Computed values

Within r2SCAN meta-GGA, monoclinic Hg3In2Te6 (C2, monoclinic) is found to have a magnetic moment per formula unit of 0.00 μB. Within GGA-PBE, TaIr6Zn (Fm-3m) is found to have a magnetic moment of 0.00 μB/formula unit. hexagonal Ti3Fe3BeSi2 (P-62m, hexagonal) was studied in GGA-PBE, where its net magnetic moment equals 0.15 μB per formula unit. Within r2SCAN meta-GGA, Mn3Pt (Pm-3n) (remark: not the ground state) is found to have a total spin moment per formula unit of 11.89 μB. Within optB86b-vdW, trigonal InAlTeS (P3m1, trigonal) is found to have a total magnetic moment per formula unit of 0.00 μB. NaBeAs (P4/nmm) was studied in r2SCAN meta-GGA, where its total magnetization equals 0.00 μB per formula unit. Within r2SCAN meta-GGA, V32N3 (P2/m) is found to have a magnetic moment of 0.00 μB per formula unit. orthorhombic CaTi2SnO6 (Pmm2, orthorhombic) was studied in HSE06 hybrid DFT, where its net moment per formula unit equals 0.00 μB. tetragonal Ti3Zn2Ge (P4/mmm, tetragonal) was studied in HSE06 hybrid DFT (remark: another spin order may be lower), where its magnetic moment equals 1.61 μB/formula unit. Within HSE06 hybrid DFT, orthorhombic PbGaO(BO3) (Pnma, orthorhombic) is found to have a total magnetization of 0.00 μB per formula unit. Within WC, hexagonal HfMnGe (P-62m, hexagonal) (remark: doubtful: the result may owe much to the strain of another method's geometry) is found to have a net magnetic moment of 1.56 μB per formula unit. rhombohedral NiPtBr6 (R-3, rhombohedral) was studied in vdW-DF-cx (remark: not the ground state), where its magnetic moment per formula unit equals 2.06 μB. orthorhombic Eu3La3Ga2O10 (Fmm2, orthorhombic) was studied in r2SCAN meta-GGA (remark: another spin order may be lower), where its total spin moment per formula unit equals 21.98 μB. Within r2SCAN+rVV10, tetragonal Zr2Ag3 (P4/nmm, tetragonal) is found to have a magnetic moment per formula unit of 0.00 μB. hexagonal GdAgO2 (P63/mmc, hexagonal) was studied in GGA-PBEsol (remark: other calculations of this phase find no net moment), where its net magnetic moment equals 7.0 μB per formula unit. rhombohedral Sc6PuO12 (R-3, rhombohedral) was studied in r2SCAN meta-GGA, where its total magnetic moment per formula unit equals 2.00 μB. Within r2SCAN meta-GGA, orthorhombic La3Rh4As4 (Pmmm, orthorhombic) is found to have a net moment per formula unit of 0.00 μB. Within GGA-PBEsol, orthorhombic Hf3P2S2 (Cmmm, orthorhombic) is found to have a net magnetic moment of 0.00 μB/formula unit. Within r2SCAN meta-GGA, tetragonal KCa2Ni2Ru4P6 (I4/mmm, tetragonal) is found to have a magnetic moment of 0.00 μB per formula unit. BeMnSeS (Pmm2) was studied in DFT-LDA (remark: not the ground state), where its magnetic moment per formula unit equals 4.82 μB. Within r2SCAN+rVV10, tetragonal CuAl2Se4 (I-42m, tetragonal) is found to have a magnetic moment per formula unit of 0.00 μB. Within r2SCAN meta-GGA, cubic MgNiBeSn (F-43m, cubic) is found to have a magnetic moment of 0.00 μB/formula unit. rhombohedral Na4ThNp3S8 (R-3m, rhombohedral) was studied in r2SCAN meta-GGA, where its total spin moment per formula unit equals 13.00 μB. Within r2SCAN meta-GGA, Zr2TcAl3 (P63/mmc) is found to have a total spin moment of 0.00 μB per formula unit. monoclinic Ga2CrO5 (C2/m, monoclinic) was studied in r2SCAN+U (remark: the magnetic order is undecided), where its total spin moment per formula unit equals 2.0 μB. Within r2SCAN meta-GGA, ZnGa2GeN4 (I-42m) is found to have a total spin moment of 0.00 μB/formula unit. Within r2SCAN meta-GGA, trigonal NaFeVF6 (P321, trigonal) (remark: another spin order may be lower) is found to have a total magnetic moment per formula unit of 6.11 μB. cubic CoAl3O6 (Ia-3, cubic) was studied in HSE06 hybrid DFT, where its net magnetic moment equals 0.00 μB/formula unit. orthorhombic Fe3MnB2 (Fmm2, orthorhombic) was studied in BEEF-vdW, where its total spin moment per formula unit equals 6.87 μB. Within DFT-LDA, cubic LiNi3 (Pm-3m, cubic) is found to have a total magnetic moment of 0.00 μB/formula unit. Li2BaPbO4 (I-42m) was studied in PBE0, where its total spin moment equals 0.00 μB/formula unit. Within r2SCAN meta-GGA, Nb8Mn (I4/mmm) is found to have a net magnetic moment of 1.73 μB per formula unit.